DFT results

r2SCAN run on hexagonal Pt2ScB in P6222 finished: calculated band gap = 0.00 eV
r2SCAN run on ZrTiCu in I4mm finished: quadrupole coupling size (Ti) = 1.61 MHz, highest NQR line (Ti) = 0.344 MHz, field gradient Vzz (Cu) = -3.92 ×10²¹ V/m², field gradient's asymmetry (Cu) = 0.00, quadrupole coupling size (Cu) = 20.9 MHz, highest NQR line (Cu) = 10.4 MHz
r2SCAN run on rhombohedral SrGeF6 in R-3m, (11-20) surface plane, 10.7 Å slab finished: calculated smallest direct gap = 6.740 eV
r2SCAN run on orthorhombic SnZnP14 in Pnma finished: electron mass (along b) = 0.56 m_e, electron mass (along c) = 1.6 m_e, electron mass (along a) = 3.0 m_e
r2SCAN run on trigonal Co3Fe in P-3m1, (10-10) surface plane, 4.2 Å slab finished: net magnetic moment = 2.13 μB per atom
r2SCAN and HSE06 run on rhombohedral AuCuF6 in R-3 finished: strongest infrared line = 517 cm-1, strongest infrared line's intensity = 1948 km/mol, total infrared intensity = 5122 km/mol, highest polar longitudinal frequency = 589 cm-1
OFR2 run on CoNiCu in I4mm finished: formation energy = 0.06 eV per atom
r2SCAN+rVV10 run on orthorhombic YSeI in Pmmn finished: electron mass within layers = 0.87 m_e, electron density of states mass = 1.7 m_e, effective density of conduction states at 300 K = 5.4e+19 per cm³, distance to the next conduction band = 0.00 eV, hole mass = 0.90 m_e, hole mass within layers = 0.88 m_e
HSE06 run on monoclinic RhY2CaO6 in P21/c finished: calculated band gap = 1.57 eV
HSE06 run on Hf4CF3 in Pm-3m finished: formation energy = -0.92 eV per atom
r2SCAN run on monoclinic Np8CrS17 in C2/m finished: net magnetic moment = 1.08 μB per atom
MGGAC run on monoclinic Hf2PbSrO6 in Cm finished: hole mass (harmonic mean over directions) = 1.652 m_e
r2SCAN run on tetragonal V5CdK4O15Cl in P4 finished: elastic constant (C16) = 2.5 GPa
r2SCAN run on tetragonal Au5MgCa in I-4m2 finished: superconducting gap = 0.018 meV, London penetration depth = 45 nm, coherence length = 6600 nm, Sommerfeld coefficient with phonon enhancement = 7.4 mJ/(K² mol of formula units), states of both spins at Fermi level = 0.32 per eV per atom, plasma energy = 5.2 eV
r2SCAN run on tetragonal AlGa4Au3Sr2 in P-4m2 finished: width of hyperbolic range = 0.00 eV, mean interband ε2 from 800 to 2500 nm = 33
r2SCAN run on monoclinic Sn2PtLa8 in C2/m finished: elastic constant (C44) = 22.1 GPa, elastic constant (C55) = 11.3 GPa, elastic constant (C66) = 22.9 GPa, elastic constant (C15) = -4.0 GPa, elastic constant (C25) = 3.9 GPa, elastic constant (C35) = -7.3 GPa
PET-MAD-S 1.6 (machine-learned potential) run on tetragonal ZrRa2O4 in I4/mmm finished: bulk modulus = 93 GPa
r2SCAN run on orthorhombic CdCa2As2 in Cmc21 finished: shear modulus = 30 GPa, Young's modulus = 74 GPa
r2SCAN run on V5GaC2 in Immm finished: states at the Fermi level per eV per atom of its element (V 3d) = 0.56, states at the Fermi level per eV per atom of its element (Ga 4s) = 0.008, states at the Fermi level per eV per atom of its element (Ga 4p) = 0.092, states at the Fermi level per eV per atom of its element (C 2p) = 0.051
BEEF-vdW run on tetragonal CoFeMn2C4 in I-4 finished: net magnetic moment = 0.13 μB per atom
r2SCAN run on orthorhombic AlNi2Y2 in Immm finished: resistivity times mean free path along worst axis = 26.7 ×10⁻¹⁶ Ω m²
r2SCAN run on monoclinic ordered BaSn0.5Ge0.5 in P21/m finished: electrons per atom (filled shells, Ge 4s) = 1.6, band centre from the Fermi level (filled shells, Ge 4s) = -8.15 eV, electrons per atom (filled shells, Ge 4p) = 3.6, band centre from the Fermi level (filled shells, Ge 4p) = -1.99 eV
r2SCAN run on Y3Ni2Ga2 in Pbcm finished: states at the Fermi level = 0.76 per eV per atom
r2SCAN run on trigonal AgKGeF6 in P312 finished: mean Bader charge (K) = 0.93 e, mean Bader charge (Ag) = 0.80 e, mean Bader charge (Ge) = 2.79 e, mean Bader charge (F) = -0.75 e
r2SCAN+rVV10 run on Ag (111) coating on PbF2 (110) finished: spacing = 2.79 Å
PBEsol run on monoclinic Al2Sr3As3P in C2, uniaxial [100] strain of -2.4% finished: lowest optical phonon at the zone centre (negative if imaginary) = 54.67 cm⁻¹
r2SCAN+rVV10 run on monoclinic Ta2AlTe4 in P21/c finished: states at the Fermi level per eV per atom of its element (Al 3p) = 0.095, states at the Fermi level per eV per atom of its element (Ta 5d) = 0.97, states at the Fermi level per eV per atom of its element (Te 5s) = 0.010, states at the Fermi level per eV per atom of its element (Te 5p) = 0.16
r2SCAN+rVV10 run on rhombohedral Pt3ZnO8 in R-3m finished: interband ε2 (0.5 eV) = 9.8, interband ε2 (0.75 eV) = 6.7, interband ε2 (1 eV) = 4.7, interband ε2 (1.25 eV) = 4.8, interband ε2 (1.5 eV) = 3.6, interband ε2 (2 eV) = 2.3
r2SCAN+rVV10 run on In7GaP8 in F-43m, (100) surface, ending in half a plane of In over 4 P finished: surface energy = 1.11 J/m²
r2SCAN run on orthorhombic RuTi3O8 in Pmmm finished: calculated least direct gap = 0.13 eV
r2SCAN+rVV10 shifted to the HSE06 gap run on AgCrO4 in C2/m finished: calculated onset above band gap = 0.13 eV, onset of direct absorption at 10 per μm = 2.02 eV, efficiency of an ideal solar cell 0.5 μm thick by direct absorption = 20.2 %
r2SCAN run on monoclinic W5Ta2 in C2/m finished: lattice constant a = 9.618 Å, lattice constant b = 4.522 Å, lattice constant c = 5.302 Å, density = 18.54 g/cm³, mean distance to the nearest neighbour = 2.752 Å, β of the conventional cell = 95.50 °